Simulation summary

Compound; Space group; Case; Functional; Longest Hg–neighbour distance in the first coordination sphere [Å]; ΔV/V [%]
Hg2S3Sn4Te3; Pm, no. 6; at 3 GPa; HSE06; 2.477; -6.364